{"compound": "MgTa₃Ru₄", "space_group": "Pmmm", "system": "(112)-oriented surface", "method": "r²SCAN", "work function [eV]": 4.58}
{"compound": "Pr₂AuP₃", "space_group": "Pnma", "system": "(001)-oriented surface, PrP-terminated, with Au beneath", "method": "r²SCAN", "work function [eV]": 2.77}
{"compound": "Zr₂AuC", "space_group": "Cmcm", "system": "(001)-oriented surface, 7.0 Å slab", "method": "r²SCAN", "work function [eV]": 3.86}
{"compound": "Cu₂PtO₅", "space_group": "C2/c", "system": "(001)-oriented surface, terminated by a half-occupied layer of O, with a half-occupied layer of Pt, a half-occupied layer of O and O beneath", "method": "r²SCAN", "work function [eV]": 6.58}